formula & symmetry & method & result \\
\hline
Zn$_2$ScHf & Fm-3m & PBEsol & unit-cell volume 281.2 Å³; number of atoms in the cell 16 \\
Al$_2$SiO$_5$ & C2/c & PET-MAD-S 1.6+D3(BJ) (machine-learned potential) & volume of the conventional unit cell (32 atoms) 267.9 Å³ \\
Be2(BO3)(OH) & Pbca & BLYP & cell volume V 558.1 Å³; number of formula units Z 8; volume per atom 8.720 Å³ \\
SnAgY & P-62m & r2SCAN & volume of the unit cell 212.3 Å³; number of atoms in the cell 9 \\